Simulation summary

V4WIn3 intermetallic (P4/mmm) by MACE-MPA-0 (machine-learned potential) -> Hill shear modulus 47.33 GPa, Young's modulus (Voigt–Reuss–Hill average) 124.6 GPa, elastic constant C11 164.2 GPa, elastic constant C12 92.60 GPa, elastic constant C13 95.10 GPa, elastic constant C33 131.7 GPa
UP2O7 (P1) by r²SCAN+U -> elastic shear modulus 19.1 GPa, elastic modulus (E) 49.9 GPa, Poisson coefficient 0.31, mass density 4.09 g cm⁻³, bulk modulus of elasticity 40.3 GPa, universal anisotropy index (5G_V/GR + KV/KR − 6) 1.6
YPdSb (yttrium palladium antimonide) (P63mc) by r2SCAN -> solar absorptance at zero transmittance 56 %, T_lum (film thickness 10 nm) 23 %, width of the hyperbolic region 0.00 eV, average imaginary part of the interband relative permittivity (800–2500 nm) 11
2H-WS2 (P63/mmc), +3.6% shear strain between [11-20] and [1-100] by DD-RSH-CAM -> calculated bandgap 1.7 eV; vs lab value: unstrained WS2 (P63/mmc): band gap = 1.4 eV (bulk, indirect)
TaW2MoAs4 (Amm2), on the lattice of TaW2MoP4 by HSE06 -> electronic density of states near the Fermi level (within about 0.2 eV) 0.262 states/eV per atom
TaS4 (tantalum sulfide) (C2/c) by r²SCAN+rVV10 -> hole effective mass at 14° from the a* axis 0.29 m_e, mh at 14° to [001] 2.2 m_e, m*h,b 5.2 m_e
Fr2SrCdAt6 (P21/c) by r²SCAN+rVV10 -> atomic volume 47 A^3/atom
Tl2CeBr6 (thallium cerium bromide) (R-3) by r²SCAN+rVV10 -> average net Bader charge per Tl atom 0.73 e, average net Bader charge per Ce atom 2.03 e, average net Bader charge per Br atom -0.58 e